Zn3WN4 (P-43m, cubic), temperature: 300 | r²SCAN | κL,c(300 K) from DFT (r2SCAN) + phonon BTE 42.04 W m⁻¹ K⁻¹
NaGa4N4H (P3m1), temperature: 300 | r²SCAN | κL,c(300 K) from DFT (r2SCAN) + phonon BTE 4.20 W m⁻¹ K⁻¹
Ga3Rh5O12 (R3, rhombohedral), temperature: 300 | r²SCAN | κL,c(300 K) from DFT (r2SCAN) + phonon BTE 23.77 W m⁻¹ K⁻¹